Within r2SCAN, Ti$_{2}$VB$_{6}$ in P6/mmm is found to have a 3d-projected local density of states at the Fermi level per eV per titanium atom of 0.51, a 3d-projected local density of states at the Fermi level per eV per vanadium atom of 1.07 and a 2p-projected local density of states at the Fermi level per eV per boron atom of 0.054. Within r2SCAN, Hf$_{4}$NiZn$_{3}$ in P4/mmm is found to have a 5d-projected local density of states at the Fermi level per eV per hafnium atom of 0.69, a 3d-projected local density of states at the Fermi level per eV per nickel atom of 0.60 and a 3d-projected local density of states at the Fermi level per eV per zinc atom of 0.010. Within r²SCAN+U+rVV10, HgCrCl$_{3}$ in R-3 is found to have a 5d-projected local density of states at the Fermi level per eV per mercury atom of 0.001, a 3d-projected local density of states at the Fermi level per eV per chromium atom of 0.47 and a 3p-projected local density of states at the Fermi level per eV per chlorine atom of 0.084. Within r2SCAN, Ni2PtCu in I4/mmm is found to have a 3d-projected local density of states at the Fermi level per eV per nickel atom of 1.04, a 5d-projected local density of states at the Fermi level per eV per platinum atom of 0.50 and a 3d-projected local density of states at the Fermi level per eV per copper atom of 0.23. BaCaAg2Zn2 in P-3m1 was studied in r2SCAN, where its 5d-projected local density of states at the Fermi level per eV per barium atom equals 0.98, its 3d-projected local density of states at the Fermi level per eV per calcium atom equals 0.56, its 4d-projected local density of states at the Fermi level per eV per silver atom equals 0.029 and its 3d-projected local density of states at the Fermi level per eV per zinc atom equals 0.004. La2CuGa10 in I4/mmm was studied in r2SCAN, where its 5d-projected local density of states at the Fermi level per eV per lanthanum atom equals 0.27, its 4f-projected local density of states at the Fermi level per eV per lanthanum atom equals 0.13, its 3d-projected local density of states at the Fermi level per eV per copper atom equals 0.047, its 4s-projected local density of states at the Fermi level per eV per gallium atom equals 0.044 and its 4p-projected local density of states at the Fermi level per eV per gallium atom equals 0.14. AcPaNi$_{2}$Si$_{2}$ in P-3m1 was studied in r2SCAN, where its 6d-projected local density of states at the Fermi level per eV per actinium atom equals 0.23, its 5f-projected local density of states at the Fermi level per eV per actinium atom equals 0.041, its 6d-projected local density of states at the Fermi level per eV per protactinium atom equals 0.27, its 5f-projected local density of states at the Fermi level per eV per protactinium atom equals 0.53, its 3d-projected local density of states at the Fermi level per eV per nickel atom equals 0.17 and its 3p-projected local density of states at the Fermi level per eV per silicon atom equals 0.16. Within r2SCAN, Ba$_{3}$Au$_{4}$ in Immm is found to have a 5d-projected local density of states at the Fermi level per eV per barium atom of 0.90 and a 5d-projected local density of states at the Fermi level per eV per gold atom of 0.039. IrAu$_{2}$Sn$_{4}$ in C2/m was studied in r2SCAN, where its 5d-projected local density of states at the Fermi level per eV per iridium atom equals 0.44, its 5d-projected local density of states at the Fermi level per eV per gold atom equals 0.091, its 5s-projected local density of states at the Fermi level per eV per tin atom equals 0.066 and its 5p-projected local density of states at the Fermi level per eV per tin atom equals 0.37. LaIr$_{3}$Si$_{2}$ in P6/mmm was studied in r2SCAN, where its 5d-projected local density of states at the Fermi level per eV per lanthanum atom equals 0.21, its 4f-projected local density of states at the Fermi level per eV per lanthanum atom equals 0.055, its 5d-projected local density of states at the Fermi level per eV per iridium atom equals 0.28 and its 3p-projected local density of states at the Fermi level per eV per silicon atom equals 0.19. Within r2SCAN, Ca$_{3}$Rh$_{2}$Si$_{2}$ in Pbcm is found to have a 3d-projected local density of states at the Fermi level per eV per calcium atom of 0.19, a 4d-projected local density of states at the Fermi level per eV per rhodium atom of 0.36 and a 3p-projected local density of states at the Fermi level per eV per silicon atom of 0.45. Hf$_{4}$MoC$_{3}$N$_{2}$ in R-3m was studied in r2SCAN, where its 5d-projected local density of states at the Fermi level per eV per hafnium atom equals 0.24, its 4d-projected local density of states at the Fermi level per eV per molybdenum atom equals 0.66, its 2p-projected local density of states at the Fermi level per eV per carbon atom equals 0.12 and its 2p-projected local density of states at the Fermi level per eV per nitrogen atom equals 0.077. Pd4AgAu5 in P4/mmm was studied in r2SCAN, where its 4d-projected local density of states at the Fermi level per eV per palladium atom equals 0.40, its 4d-projected local density of states at the Fermi level per eV per silver atom equals 0.036 and its 5d-projected local density of states at the Fermi level per eV per gold atom equals 0.15. Zr4Ga3Al in Pmm2 was studied in r2SCAN, where its 4d-projected local density of states at the Fermi level per eV per zirconium atom equals 0.96, its 4s-projected local density of states at the Fermi level per eV per gallium atom equals 0.004, its 4p-projected local density of states at the Fermi level per eV per gallium atom equals 0.13 and its 3p-projected local density of states at the Fermi level per eV per aluminum atom equals 0.16. Mg$_{5}$Zn$_{4}$Ga in P4/mmm was studied in r2SCAN, where its 3d-projected local density of states at the Fermi level per eV per zinc atom equals 0.004, its 4s-projected local density of states at the Fermi level per eV per gallium atom equals 0.093 and its 4p-projected local density of states at the Fermi level per eV per gallium atom equals 0.39. Zr$_{4}$C$_{2}$BiS in P-6m2 was studied in r2SCAN, where its 4d-projected local density of states at the Fermi level per eV per zirconium atom equals 0.44, its 2p-projected local density of states at the Fermi level per eV per carbon atom equals 0.049, its 6s-projected local density of states at the Fermi level per eV per bismuth atom equals 0.020, its 6p-projected local density of states at the Fermi level per eV per bismuth atom equals 0.41 and its 3p-projected local density of states at the Fermi level per eV per sulfur atom equals 0.031. Ca$_{8}$Pd$_{2}$Bi in C2/m was studied in r2SCAN, where its 3d-projected local density of states at the Fermi level per eV per calcium atom equals 0.47, its 4d-projected local density of states at the Fermi level per eV per palladium atom equals 0.073, its 6s-projected local density of states at the Fermi level per eV per bismuth atom equals 0.017 and its 6p-projected local density of states at the Fermi level per eV per bismuth atom equals 0.19. MgPdPtCu in Pmmm was studied in r2SCAN, where its 4d-projected local density of states at the Fermi level per eV per palladium atom equals 0.27, its 5d-projected local density of states at the Fermi level per eV per platinum atom equals 0.35 and its 3d-projected local density of states at the Fermi level per eV per copper atom equals 0.14. Within r2SCAN, ZrTaC in C2/m is found to have a 4d-projected local density of states at the Fermi level per eV per zirconium atom of 0.60, a 5d-projected local density of states at the Fermi level per eV per tantalum atom of 0.81 and a 2p-projected local density of states at the Fermi level per eV per carbon atom of 0.12. Within r2SCAN, ZrNi$_{5}$ in P6/mmm is found to have a 4d-projected local density of states at the Fermi level per eV per zirconium atom of 0.55 and a 3d-projected local density of states at the Fermi level per eV per nickel atom of 0.73. antiperovskite Mn$_{3}$ZnN in Pm-3m was studied in r2SCAN, where its 3d-projected local density of states at the Fermi level per eV per manganese atom equals 0.48, its 3d-projected local density of states at the Fermi level per eV per zinc atom equals 0.014 and its 2p-projected local density of states at the Fermi level per eV per nitrogen atom equals 0.077. Within r2SCAN, Sc4PNS2 in P2/m is found to have a 3d-projected local density of states at the Fermi level per eV per scandium atom of 0.58, a 3p-projected local density of states at the Fermi level per eV per phosphorus atom of 0.066, a 2p-projected local density of states at the Fermi level per eV per nitrogen atom of 0.045 and a 3p-projected local density of states at the Fermi level per eV per sulfur atom of 0.067. Within r2SCAN, Hf$_{3}$Ni$_{7}$P$_{4}$ in C2/m is found to have a 5d-projected local density of states at the Fermi level per eV per hafnium atom of 0.42, a 3d-projected local density of states at the Fermi level per eV per nickel atom of 0.44 and a 3p-projected local density of states at the Fermi level per eV per phosphorus atom of 0.16. Within r2SCAN, YZnIn in Imm2 is found to have a 4d-projected local density of states at the Fermi level per eV per yttrium atom of 0.99, a 3d-projected local density of states at the Fermi level per eV per zinc atom of 0.012, a 5s-projected local density of states at the Fermi level per eV per indium atom of 0.013 and a 5p-projected local density of states at the Fermi level per eV per indium atom of 0.18. Within r2SCAN, Nb$_{2}$VIr in Ama2 is found to have a 4d-projected local density of states at the Fermi level per eV per niobium atom of 0.45, a 3d-projected local density of states at the Fermi level per eV per vanadium atom of 0.85 and a 5d-projected local density of states at the Fermi level per eV per iridium atom of 0.28. Pt$_{2}$Sn$_{5}$ in R-3m was studied in r2SCAN, where its 5d-projected local density of states at the Fermi level per eV per platinum atom equals 0.24, its 5s-projected local density of states at the Fermi level per eV per tin atom equals 0.10 and its 5p-projected local density of states at the Fermi level per eV per tin atom equals 0.27. Pd2InSn in Imma was studied in r2SCAN, where its 4d-projected local density of states at the Fermi level per eV per palladium atom equals 0.13, its 5s-projected local density of states at the Fermi level per eV per indium atom equals 0.10, its 5p-projected local density of states at the Fermi level per eV per indium atom equals 0.25, its 5s-projected local density of states at the Fermi level per eV per tin atom equals 0.054 and its 5p-projected local density of states at the Fermi level per eV per tin atom equals 0.34. Fe6GeSi in P4/mmm was studied in r2SCAN, where its 3d-projected local density of states at the Fermi level per eV per iron atom equals 0.79, its 4s-projected local density of states at the Fermi level per eV per germanium atom equals 0.040, its 4p-projected local density of states at the Fermi level per eV per germanium atom equals 0.22 and its 3p-projected local density of states at the Fermi level per eV per silicon atom equals 0.23. Within r2SCAN, Sc3Cu in Cmcm is found to have a 3d-projected local density of states at the Fermi level per eV per scandium atom of 0.89 and a 3d-projected local density of states at the Fermi level per eV per copper atom of 0.080. Within r²SCAN+rVV10, KVS$_{3}$ in P2$_{1}$/m is found to have a 3d-projected local density of states at the Fermi level per eV per vanadium atom of 0.12 and a 3p-projected local density of states at the Fermi level per eV per sulfur atom of 0.057. Within r²SCAN+rVV10, Ca$_{8}$NiCu$_{2}$ in C2/m is found to have a 3d-projected local density of states at the Fermi level per eV per calcium atom of 0.56, a 3d-projected local density of states at the Fermi level per eV per nickel atom of 0.16 and a 3d-projected local density of states at the Fermi level per eV per copper atom of 0.049. CaMgAg$_{4}$Zn$_{2}$ in R-3m was studied in r2SCAN, where its 3d-projected local density of states at the Fermi level per eV per calcium atom equals 0.45, its 4d-projected local density of states at the Fermi level per eV per silver atom equals 0.029 and its 3d-projected local density of states at the Fermi level per eV per zinc atom equals 0.005.